First-principles data

Q: What does hybrid DFT (HSE06) give for the (100) surface of Cs2SbOF5 in I4mm (12.6 Å film)?
A: The conduction band minimum below the vacuum level is 2.08 eV.

Q: What does hybrid DFT (HSE06) give for the (31-1) surface of Ca2Ge3O8 in C2/m (ending in 2 O over Ge, from the bulk band edges)?
A: The conduction band minimum below the vacuum level is 2.88 eV.

Task: estimate the hybrid DFT (HSE06) result for the (010) face of Be₂PN₃ in No. 36 (Be₂PN₃-terminated, with Be₂PN₃ beneath, from the bulk band edges).
Answer: conduction band minimum below the vacuum level 1.06 eV

Task: estimate the hybrid DFT (HSE06) result for the (110) surface of chalcopyrite AgAlSe2 in I-42d (ending in Se over AgAl, from the bulk band edges).
Answer: conduction band minimum below the vacuum level 4.07 eV

Q: What does optPBE-vdW give for a 2D sheet of Hf₄ZrSe₁₀?
A: The conduction band minimum below the vacuum level is 5.11 eV.

Q: What does DFT (r2SCAN) give for the (011) surface of Ba2Ru7O18 in P-1 (ending in O (out of 3 O) over O, Ru, 2 O (out of 3 O) and Ru, from the bulk band edges)?
A: The conduction band minimum below the vacuum level is 5.14 eV.

Q: What does hybrid DFT (HSE06) give for the (011) face of Cs(NH₃)OH in No. 14 (terminated by H (out of NH₂O), with NHO (out of NH₂O) and CsH beneath, from the bulk band edges)?
A: The conduction band minimum below the vacuum level is -0.35 eV.

Task: estimate the BEEF-vdW result for the (010) face of GaAlB₂P₄ in No. 8 (8.7 Å film).
Answer: conduction band minimum below the vacuum level 4.83 eV